Simulation summary

Crystal & Symmetry & Functional & Result \\
\hline
RhAuBi6 & C2/m, monoclinic & r2SCAN+rVV10 & E above hull 52 meV per atom; crystal binding energy relative to isolated atoms 3.15 eV atom⁻¹; electronic density of states at the Fermi level N(EF) 0.53 per eV per atom; band value of the electronic specific heat coefficient 10.00 mJ/(mol K²); ρ_calc 10.71 g/cm³; E_form (SOC) -0.001 eV atom⁻¹ \\
Y6Ir5 & Immm, orthorhombic & r²SCAN & E above hull 11 meV per atom; crystal binding energy relative to isolated atoms 6.34 eV atom⁻¹; electronic density of states at the Fermi level N(EF) 0.42 per eV per atom; band value of the electronic specific heat coefficient 10.8 mJ/(mol K²); ρ_calc 10.48 g/cm³; E_form (SOC) -0.826 eV atom⁻¹ \\
KHgPd2F8 & P-1 & r²SCAN & E above hull 72 meV per atom; crystal binding energy relative to isolated atoms 3.12 eV atom⁻¹; electronic density of states at the Fermi level N(EF) 0.19 per eV per atom; band value of the electronic specific heat coefficient 5.3 mJ/(mol K²); ρ_calc 5.46 g/cm³; E_form (SOC) -1.735 eV atom⁻¹ \\
Ti2In & P6_3/mmc, hexagonal & PET-OMAD-S (machine-learned potential) & wavenumber of the lowest-lying optical phonon at the Brillouin zone centre (negative if imaginary) 48.90 cm⁻¹; αV/3 (300 K) 9.261 10⁻⁶/K; linear thermal expansion coefficient perpendicular to the c axis at room temperature 9.158 10⁻⁶/K; linear thermal expansivity along c at room temperature 9.466 10⁻⁶/K; overall Grueneisen parameter (T = 300 K) 1.342; heat capacity at constant pressure (300 K) 71.10 J/(mol K) \\